Calculated properties

formula & space group & theory & average distance from S to its 2 nearest neighbors [Å] \\
\hline
Pt4Se3SO16 & Imm2 & HSE06 & 1.496 \\